- tetragonal Fe2YGe2 (No. 139): GGA-PBEsol unit cell volume (Z = 2) 154.7 Å³, volume per atom 15.47 Å³